Simulation summary

With r2SCAN, we obtain for AlIr₂La₂Mg [Ibam, #72] a DOS(EF) of 0.62 per eV per atom.
Calculations on CaLaY2Se4 [P2/m] with r2SCAN+rVV10 yield a DOS(EF) of 0.43 per eV per atom.
Calculations on In₃IrLa₃Sn₂ [P6̄2m, #189] with r2SCAN yield a DOS(EF) of 0.26 per eV per atom.
With r2SCAN, we obtain for AgAs₂La [Pbcm, #57] a DOS(EF) of 0.095 per eV per atom.
With r2SCAN, we obtain for Nb3AuC2 [P63/mmc] a DOS(EF) of 0.40 per eV per atom.
With r2SCAN, we obtain for La₅Mg₄Y [P4/mmm, #123] a DOS(EF) of 0.87 per eV per atom.
With r2SCAN, we obtain for Pt₄Si₄SrY [P4mm, #99] a DOS(EF) of 0.41 per eV per atom.
With r2SCAN, we obtain for LiPb2OsO6 [I4/m] a DOS(EF) of 0.21 per eV per atom.
With r2SCAN, we obtain for B₄Nd₂Ni₅ [C2/m, #12] a DOS(EF) of 0.47 per eV per atom.
Calculations on GeRu₂Zn₆ [C2/m, #12] with r2SCAN yield a DOS(EF) of 0.39 per eV per atom.
With r2SCAN, we obtain for SrScZrPt2 [I-4m2] a DOS(EF) of 0.91 per eV per atom.
Calculations on BaCuSe₄Sn₂ [Cmcm, #63] with r2SCAN+rVV10 yield a DOS(EF) of 0.30 per eV per atom.